Simulation summary

DFT (r2SCAN) run on La5Co2Pd [I4/mcm] finished: g(EF) = 0.79 per eV per atom